{"compound": "InSnO2", "space_group": "R-3m", "method": "r²SCAN", "5s orbital population per In atom (occupied states)": 0.6, "indium 5s band centre (filled states only, Fermi level at zero) [eV]": -6.74, "5p orbital population per In atom (occupied states)": 0.7, "indium 5p band centre (filled states only, Fermi level at zero) [eV]": -4.99, "5s orbital population per Sn atom (occupied states)": 1.5, "tin 5s band centre (filled states only, Fermi level at zero) [eV]": -6.30}
{"compound": "P63/mmc Ru(10-11) on 4H SiC(11-20)", "method": "r²SCAN+rVV10", "remark": "this method failed a lab check: work of separation", "ideal work of separation [J m-2]": 4.33}
{"compound": "BaIn2Ga2", "space_group": "I4/mmm", "method": "r²SCAN", "5p orbital population per Ba atom (occupied states)": 5.9, "barium 5p band centre (filled states only, Fermi level at zero) [eV]": -14.04, "5s orbital population per In atom (occupied states)": 1.1, "indium 5s band centre (filled states only, Fermi level at zero) [eV]": -5.97, "5p orbital population per In atom (occupied states)": 2.3, "indium 5p band centre (filled states only, Fermi level at zero) [eV]": -2.99}
{"compound": "Mg2NiCu3(01-12) slab", "space_group": "R-3m", "system": "top layer half a layer of Cu, then Mg", "method": "r²SCAN", "isotropic surface stress f (tensile positive) [N/m]": 1.1}
{"compound": "Mg6In5Sn(011) slab", "space_group": "Immm", "system": "top layer half a layer of Sn, then Mg", "method": "r²SCAN", "outward shift δz of outer Sn atoms with respect to mid-slab [Å]": -0.23}
{"compound": "delafossite copper aluminum dioxide", "space_group": "R-3m", "method": "DD-r²SCANH with spin-orbit coupling", "energy by which the lowest direct gap exceeds the band gap with the DD-r2SCANH functional [eV]": 0.52}
{"compound": "Pb2O(SeO4)", "space_group": "C2/m", "system": "free holes", "method": "HSE06 + spin-orbit coupling", "Seebeck coefficient at 900 K and a carrier concentration of 1e+18 cm⁻³ [μV K⁻¹]": 750, "Seebeck coefficient at 900 K and a carrier concentration of 1e+19 cm⁻³ [μV K⁻¹]": 552, "Seebeck coefficient at 900 K and a carrier concentration of 1e+20 cm⁻³ [μV K⁻¹]": 354, "Seebeck coefficient at 900 K and a carrier concentration of 1e+21 cm⁻³ [μV K⁻¹]": 168}
{"compound": "Mn2CoGa", "space_group": "Imm2", "system": "neutral Mn vacancy defect, Mn-rich growth, Wyckoff site 2b at x = 0, y = 0.5, z = 0.25", "method": "r²SCAN", "defect formation enthalpy ΔHf [eV]": 1.37}